Cr2P4O13 in P2_1/c by r²SCAN+U => shear elastic modulus 57.8 GPa, E-modulus 136 GPa, Poisson ratio (ν) 0.18, theoretical density 3.19 g/cm³, B 68.9 GPa, universal elastic anisotropy (A_U) 0.57
CuAuTe4 in P2/c by r²SCAN+rVV10 => shear elastic modulus 26.1 GPa, E-modulus 64.5 GPa, Poisson ratio (ν) 0.23, theoretical density 7.99 g/cm³, B 37.0 GPa, universal elastic anisotropy (A_U) 1.2 [measured: CuAuTe4 (kostovite): density = 8.43 g/cm³]
K3Ta(O2)4 in I-42m by r2SCAN => shear elastic modulus 19 GPa, E-modulus 48 GPa
CaYMn2O6 in Pmc2_1 by r2SCAN => shear elastic modulus 83 GPa, E-modulus 218 GPa
CsZnBi2 in I4/mmm by r2SCAN => shear elastic modulus 11 GPa, E-modulus 29 GPa
BaCuAuP in P4/nmm by r2SCAN => shear elastic modulus 25.2 GPa, E-modulus 66.8 GPa, Poisson ratio (ν) 0.33, theoretical density 7.96 g/cm³, B 64.2 GPa, universal elastic anisotropy (A_U) 1.0
CeNbO4 in C2/c by r²SCAN+U => shear elastic modulus 45.8 GPa, E-modulus 122 GPa, Poisson ratio (ν) 0.33, theoretical density 6.01 g/cm³, B 107 GPa, universal elastic anisotropy (A_U) 1.6
K3Cu(CN)4 in R3c by r2SCAN => shear elastic modulus 7.0 GPa, E-modulus 18.6 GPa, Poisson ratio (ν) 0.33, theoretical density 2.07 g/cm³, B 18.0 GPa, universal elastic anisotropy (A_U) 0.33 [measured: density = 2.03 g/cm³]
TaCoNiRu in Pmmm by r2SCAN => shear elastic modulus 118 GPa, E-modulus 303 GPa, Poisson ratio (ν) 0.29, theoretical density 12.8 g/cm³, B 235 GPa, universal elastic anisotropy (A_U) 0.93
Sm2InTe in Cmcm by r²SCAN+rVV10 => shear elastic modulus 35 GPa, E-modulus 89 GPa
Sc5Ge2Bi in I4/mcm by r2SCAN => shear elastic modulus 46.3 GPa, E-modulus 116 GPa, Poisson ratio (ν) 0.25, theoretical density 5.53 g/cm³, B 76.5 GPa, universal elastic anisotropy (A_U) 0.47
ordered GeTe0.5S0.5 in Pm by r²SCAN+rVV10 => shear elastic modulus 14 GPa, E-modulus 35 GPa